First-principles data

r2SCAN with spin–orbit coupling predicts that Ag3SbS4 (Pmn21) (remark: The undoped crystal's own electrons and holes change the coefficient by 10 μV/K or more up to 10¹⁸ per cm³ at 600 K and up to 10¹⁹ at 900 K, and the second set's often at heavier doping and lower temperature too. Those values, of which some even have their sign reversed, hang on the gap, and on giving electrons and holes the same relaxation time. r2SCAN usually makes a gap too narrow. HSE06 gives these bands a gap of 1.20 eV) has a ratio of a-axis electrical conductivity to relaxation time at 600 K without doping of 0.033 ×10¹⁸ per Ω m s, a ratio of a-axis electrical conductivity to relaxation time at 900 K without doping of 0.31 ×10¹⁸ per Ω m s, an intrinsic b-axis conductivity per unit relaxation time (σ$_b$/τ) at room temperature of 6.8e-05 ×10¹⁸ per Ω m s, an intrinsic b-axis conductivity per unit relaxation time (σ$_b$/τ) at T = 600 K of 0.029 ×10¹⁸ per Ω m s and an intrinsic b-axis conductivity per unit relaxation time (σ$_b$/τ) at T = 900 K of 0.28 ×10¹⁸ per Ω m s.

r²SCAN gives ZrNbGe (P4/nmm) a resistivity–mean free path product along the worst axis of 27.9 ×10⁻¹⁶ Ω m².